Simulation summary

Ta2Nb10InSn3 intermetallic (space group Pmmm, #47); r2SCAN meta-GGA; computed bandgap 0.00 eV